Calculations on Al9Pt3La2 [C2/c] with r²SCAN (remark: metallic, and in good metals electrons carry most of the heat) yield a bulk modulus divided by modulus of rigidity of 1.58, a longitudinal sound velocity v_L of 5.41 km s⁻¹, a transverse sound velocity of 3.17 km s⁻¹, a Debye sound velocity v_D of 3.51 km s⁻¹, a Debye temperature (Θ_D) of 401 K and a minimum lattice thermal conductivity of 0.96 W/(m·K).